Calculated properties

With r2SCAN+rVV10, we obtain for tetragonal Cd₂TeS [I-42d, #122] a heat capacity at constant volume (50 K) of 44.0 J/(mol K), a heat capacity at constant volume (100 K) of 71.2 J/(mol K), a heat capacity at constant volume (200 K) of 90.0 J/(mol K), a heat capacity at constant volume (298 K) of 95.2 J/(mol K), a heat capacity at constant volume (600 K) of 98.4 J/(mol K) and a heat capacity at constant volume (1000 K) of 99.2 J/(mol K). With r2SCAN meta-GGA, we obtain for Pb2(BO3)F [P63/m] a heat capacity at constant volume (50 K) of 47.6 J/(mol K), a heat capacity at constant volume (100 K) of 82.6 J/(mol K), a heat capacity at constant volume (200 K) of 114.8 J/(mol K), a heat capacity at constant volume (298 K) of 132.3 J/(mol K), a heat capacity at constant volume (600 K) of 157.5 J/(mol K) and a heat capacity at constant volume (1000 K) of 167.3 J/(mol K). With r2SCAN meta-GGA, we obtain for EuIrP [P213] a heat capacity at constant volume (50 K) of 28.2 J/(mol K), a heat capacity at constant volume (100 K) of 47.1 J/(mol K), a heat capacity at constant volume (200 K) of 62.7 J/(mol K), a heat capacity at constant volume (298 K) of 68.4 J/(mol K), a heat capacity at constant volume (600 K) of 73.2 J/(mol K) and a heat capacity at constant volume (1000 K) of 74.1 J/(mol K). With r2SCAN+rVV10, we obtain for vacancy-ordered double perovskite Cs₂SnBr₆ a heat capacity at constant volume (50 K) of 133.2 J/(mol K), a heat capacity at constant volume (100 K) of 188.1 J/(mol K), a heat capacity at constant volume (200 K) of 213.3 J/(mol K), a heat capacity at constant volume (298 K) of 219.6 J/(mol K), a heat capacity at constant volume (600 K) of 223.2 J/(mol K) and a heat capacity at constant volume (1000 K) of 224.1 J/(mol K). Calculations on tetragonal BaPb₂BrF₅ [P4/nmm, #129] with r2SCAN meta-GGA yield a heat capacity at constant volume (50 K) of 81.9 J/(mol K), a heat capacity at constant volume (100 K) of 144.0 J/(mol K), a heat capacity at constant volume (200 K) of 194.4 J/(mol K), a heat capacity at constant volume (298 K) of 209.7 J/(mol K), a heat capacity at constant volume (600 K) of 220.5 J/(mol K) and a heat capacity at constant volume (1000 K) of 223.2 J/(mol K). Calculations on CdCr₂S₄ thiospinel with r2SCAN meta-GGA yield a heat capacity at constant volume (50 K) of 28.7 J/(mol K), a heat capacity at constant volume (100 K) of 77.7 J/(mol K), a heat capacity at constant volume (200 K) of 135.1 J/(mol K), a heat capacity at constant volume (298 K) of 154.7 J/(mol K), a heat capacity at constant volume (600 K) of 169.4 J/(mol K) and a heat capacity at constant volume (1000 K) of 172.9 J/(mol K). In the lab, CdCr2S4 (Fd-3m) shows a heat capacity of 38.07 cal/(mol K) (spinel, 298.15 K, Cp). With r2SCAN meta-GGA, we obtain for V2Fe3Ge2 [R3m] a heat capacity at constant volume (50 K) of 16.1 J/(mol K), a heat capacity at constant volume (100 K) of 71.4 J/(mol K), a heat capacity at constant volume (200 K) of 134.4 J/(mol K), a heat capacity at constant volume (298 K) of 154.7 J/(mol K), a heat capacity at constant volume (600 K) of 169.4 J/(mol K) and a heat capacity at constant volume (1000 K) of 172.9 J/(mol K). With r2SCAN meta-GGA, we obtain for MgIn2N2 [R-3m] a heat capacity at constant volume (50 K) of 20.0 J/(mol K), a heat capacity at constant volume (100 K) of 50.0 J/(mol K), a heat capacity at constant volume (200 K) of 87.0 J/(mol K), a heat capacity at constant volume (298 K) of 103.5 J/(mol K), a heat capacity at constant volume (600 K) of 118.5 J/(mol K) and a heat capacity at constant volume (1000 K) of 122.5 J/(mol K).